First-principles data

AgCdHgAlS4 in Ama2, no. 40 / r²SCAN / unit cell volume 754.9 Å³ / number of atoms in the cell 32
ZrTiO4 in Pc, no. 7 / CHGNet 0.3.0 (machine-learned potential) / cell volume 136.6 Å³ / number of atoms in the cell 12
Ta3Cu2Al3 in P3m1, no. 156 / EAM (force field) / unit cell volume (Z = 1) 140.5 Å³
Rb2TiBr4I2 in C2/m, no. 12 / HSE / cell volume V (18 atoms) 671.4 Å³
La5Y3Bi4As2Te2 in Cm, no. 8 / HSE / volume of the unit cell (32 atoms) 1026 Å³
Y3Sc2Al3N8 in Cm, no. 8 / PET-OMAD-S (machine-learned potential) / unit cell volume 362.0 Å³ / number of formula units Z 2
Li2ScMnF7 in Imma, no. 74 / PBE+U / unit cell volume 598.8 Å³ / number of formula units Z 4
tetradymite-type Bi2Te2Se / HSE06+D3(BJ) / conventional cell volume (hexagonal axes) 458.4 Å³ / number of formula units Z 3
NaLuRuH6 in F-43m, no. 216 / r²SCAN / unit cell volume (Z = 4) 326.3 Å³ / volume per atom 9.063 Å³
HfTaSi in Fmmm, no. 69 / PET-OMAD-S (machine-learned potential) / volume of the unit cell (Z = 8) 418.2 Å³
Hf3Nb2Ga3 in P63/mcm, no. 193 / r²SCAN / cell volume (16 atoms) 293.8 Å³
V6WMn in Cmmm, no. 65 / r²SCAN / unit cell volume (Z = 2) 211.3 Å³ / volume per atom 13.21 Å³